First-principles data

Task: estimate the HSE06 + spin-orbit coupling result for n-type carriers in halite (sodium chloride).
Answer: absolute Seebeck coefficient S(T = 600 K) at doping level N = 1e+18 cm⁻³ -465 μV K⁻¹, absolute Seebeck coefficient S(T = 600 K) at doping level N = 1e+19 cm⁻³ -271 μV K⁻¹ and absolute Seebeck coefficient S(T = 600 K) at doping level N = 1e+20 cm⁻³ -104 μV K⁻¹

Q: What does r2SCAN give for ZrRuSi [Pnma]?
A: The volumetric mass density is 7.565 g/cm³, the avg. NN distance r<sub>NN</sub> is 2.568 Å, the cell parameter a is 6.509 Å, the unit-cell parameter b is 4.094 Å, the unit-cell edge length c is 7.261 Å and the minimum nearest-neighbour distance for Ru is 2.434 Å.

Q: What does r2SCAN give for AgMg<sub>2</sub>F<sub>5</sub> [Cmcm] (at 300 K)?
A: The lattice contribution to the thermal conductivity is 3.7 W m-1 K-1, the κ<sub>L</sub> (isotopically pure) is 3.7 W m-1 K-1, the lattice thermal conductivity at a grain size of 100 nm is 2.8 W m-1 K-1, the lattice thermal diffusivity is 1.3 mm²/s, the isochoric heat capacity Cv is 2.83 MJ/(m³ K) and the anharmonic linewidth/frequency (heat-capacity-weighted, %) is 3.9.

Q: What does SevenNet-l3i5+D3(BJ) (machine-learned potential) give for C<sub>4</sub>H<sub>20</sub>Al<sub>4</sub>Cl<sub>2</sub>P<sub>2</sub>O<sub>6</sub> [P-1]?
A: The volume is 10.7 Å^3/atom.